Computed values

Sr<sub>2</sub>AlWO<sub>6</sub> (space group I4/mmm, tetragonal) by r²SCAN+U -> magnetic moment per formula unit 0.00 μB
HfCr<sub>4</sub>Ga<sub>3</sub> (space group P4/mmm, tetragonal) by r²SCAN (remark: another spin order may be lower) -> net magnetic moment 10.61 μB per formula unit
CsNbO<sub>3</sub> (space group C2/m, monoclinic) by r²SCAN -> total spin moment 0.00 μB per formula unit
TiTa<sub>5</sub>Re<sub>10</sub>N<sub>24</sub> (space group C2, monoclinic) by r²SCAN (remark: the magnetic order is undecided) -> magnetic moment per formula unit 1.48 μB
Cs<sub>4</sub>RuO<sub>4</sub> (space group C2/m, monoclinic) by r²SCAN (remark: other calculations of this phase find no net moment) -> magnetic moment per formula unit 2.00 μB
Pu<sub>4</sub>S<sub>3</sub>OF<sub>4</sub> (space group I-42m, tetragonal) by r²SCAN (remark: another spin order may be lower) -> total magnetic moment 20.00 μB per formula unit
CeNi<sub>2</sub>Sb<sub>2</sub> (space group P4/nmm, tetragonal) by GGA-PBE -> total magnetic moment per formula unit 0.00 μB
CrAuPd<sub>6</sub> (space group P4/mmm, tetragonal) by GGA-PBEsol (remark: not the ground state) -> total magnetic moment 2.51 μB per formula unit
Cu<sub>2</sub>NiCo (space group P4/mmm, tetragonal) by PBEsol+SOC (remark: another spin order may be lower) -> total magnetization per formula unit 2.25 Bohr magnetons
NaBaPoBr (space group P4/nmm, tetragonal) by r²SCAN -> net moment 0.00 μB/formula unit
MgMoTeO<sub>6</sub> (space group P2<sub>1</sub>2<sub>1</sub>2, orthorhombic) by r²SCAN -> magnetic moment 0.00 μB/formula unit
AgSrLuTe3 (space group Cmcm) by r²SCAN+rVV10 -> net magnetic moment 0.00 μB per formula unit